DFT (r2SCAN) run on N3 Sc1 W1 (space group No. 11) finished: hole mass (at 3° from a) = 1.1 m_e, hole mass (along b) = 4.3 m_e, hole mass (at 3° from the normal to the ab plane) = 7.0 m_e
r²SCAN+D3(BJ) run on TiTaCu (space group P4/nmm), (100) surface, 4.8 Å film finished: work function = 3.65 eV
r²SCAN with HSE06 band edges run on Cu2 Ga1 O4 Sc1 (space group No. 164), Cu_Sc defect, growth conditions giving the lowest defect formation energy finished: formation energy with Fermi level at valence band top (charge -1) = 1.49 eV, formation energy with Fermi level at valence band top (charge -2) = 3.89 eV
DFT (r2SCAN) run on Ba1 Mg3 N4 Ti1 (space group No. 8) (remark: signs depend on the cell's orientation) finished: electrons' part of the Pockels coefficient (r42) = -1.87 pm/V, electrons' part of the Pockels coefficient (r23) = -1.86 pm/V, electrons' part of the Pockels coefficient (r31) = -1.98 pm/V, electrons' part of the Pockels coefficient (r53) = -1.85 pm/V, electrons' part of the Pockels coefficient (r33) = -0.84 pm/V, electrons' part of the Pockels coefficient (r62) = 0.29 pm/V
HSEsol run on (010)-oriented Ca1 F6 Mn1 surface (space group No. 12), 8.6 Å slab finished: surface ionization energy = 9.54 eV
DFT (r2SCAN) run on In0.65Sc0.35TaO4 (space group P2/c), random alloy finished: mixing energy = 2.2 meV/atom, interaction parameter = 0.058 eV per shared site, density = 7.77 g/cm³, volume above Vegard's law = 0.0 %
DFT (r2SCAN) run on In3 Sc4 Sn1 (space group No. 51) finished: electrons per atom (filled shells, Sc 3d) = 1.9, band centre from the Fermi level (filled shells, Sc 3d) = -1.50 eV, electrons per atom (filled shells, In 5s) = 1.2, band centre from the Fermi level (filled shells, In 5s) = -6.00 eV, electrons per atom (filled shells, In 5p) = 2.4, band centre from the Fermi level (filled shells, In 5p) = -2.72 eV
DFT (r2SCAN) run on N1 Nb3 V3 (space group No. 227) finished: nearest neighbours (Nb–N) = 2.19 Å, nearest neighbours (V–V) = 2.51 Å
DFT (r2SCAN) run on C8H13NO5S (space group Cmc21) finished: r2SCAN gap without the coupling = 3.73 eV
r²SCAN+rVV10 run on ordered WTe0.5Se1.5 (space group No. 156) finished: energy above hull = 32 meV/atom, cohesive energy = 5.02 eV/atom, density = 9.29 g/cm³, formation energy with spin-orbit coupling = -0.431 eV/atom
DFT (r2SCAN) run on Ba2 Ga2 Mg1 P4 (space group No. 12), absolute temperature 300 K finished: lattice thermal conductivity within one 100 nm grain (a) = 0.97 W/(m K), lattice thermal conductivity within one 100 nm grain (b) = 2.1 W/(m K), lattice thermal conductivity within one 100 nm grain (c) = 0.90 W/(m K)
DFT (r2SCAN) run on AgInP2O7 (silver indium pyrophosphate) (space group No. 14) finished: elastic constant (C46) = -6.0 GPa
r²SCAN shifted to the HSE06 gap run on Ag1 S2 Sc1 (space group No. 166) finished: computed onset above band gap = 0.54 eV, onset of direct absorption at 10 per μm = 3.22 eV, direct absorption at 589 nm = 0.00 per μm, efficiency of an ideal solar cell 0.5 μm thick by direct absorption = 3.8 %
hybrid DFT (HSE06) run on GeO2 (space group P2/m) finished: formation energy = -1.66 eV/atom; vs experiment: GeO2 (hexagonal, P3121): formation enthalpy = -537.6 kJ/mol
hybrid DFT (HSE06) run on Br6 In1 Rb2 Tl3 (space group No. 12) finished: computed band gap = 2.94 eV
DFT (r2SCAN) run on Pt3 Y2 Zn1 (space group No. 69) finished: nearest neighbours (Pt–Zn) = 2.45 Å, nearest neighbours (Y–Pt) = 3.01 Å
DFT (r2SCAN) run on Ce1 F6 Hg1 (space group No. 225) finished: field gradient Vzz (Ce) = 0.00 ×10²¹ V/m², field gradient Vzz (Hg) = 0.00 ×10²¹ V/m², field gradient Vzz (F) = 8.59 ×10²¹ V/m², field gradient's asymmetry (F) = 0.00
WC run on NiAs-type PtSn (space group No. 194), biaxial ε∥ = +0.8%, (11-20) plane finished: lowest optical phonon at the zone centre (negative if imaginary) = 78.65 cm⁻¹
optB86b-vdW run on InTe (indium(II) telluride) (space group No. 194) finished: density = 5.58 g/cm³, energy above competing phases = 14 meV/atom; vs experiment: InTe (tetragonal, I4/mcm): density = 6.29 g/cm³
r²SCAN+rVV10 run on Bi2 La1 Pt1 (space group No. 129) finished: plasma frequency = 4.45 eV, rms Fermi velocity = 5.32 ×10⁵ m/s, resistivity times mean free path = 15.1 ×10⁻¹⁶ Ω m², lowest plasma frequency = 3.04 eV, highest plasma frequency = 5.01 eV, resistivity times mean free path along best axis = 12.1 ×10⁻¹⁶ Ω m²
DFT (r2SCAN) run on Ca1 La5 N6 (space group No. 12), neutral Vac_N defect, Wyckoff 8j, x = 0.25, y = 0.33, z = 0.75, nitrogen-rich growth finished: unrelaxed formation energy = 1.07 eV
DFT (r2SCAN) run on Y3InO6 (space group R-3), at 300 K finished: median free path (heat carriers) = 99 nm, median speed (heat carriers) = 3.2 km/s, median lifetime (heat carriers) = 27 ps
hybrid DFT (HSE06) run on MgCN2 (magnesium carbodiimide) (space group No. 166) finished: computed band gap = 5.15 eV
r²SCAN shifted to the HSE06 gap run on Ba1 F8 Pb1 Zn2 (space group No. 82) finished: refractive index at long wavelengths = 1.58, electronic permittivity = 2.49, refractive index at 589 nm = 1.59, birefringence at long wavelengths = 0.000, birefringence at 589 nm = 0.001, Abbe number = 54